When zircon-type GdVO4 is calculated with r2SCAN (on a learned potential's structures, which DFT didn't relax again where its forces were small, with any size correction from that potential's own relaxations), the migration energy E_m of H_i along the easiest route is 0.383 eV.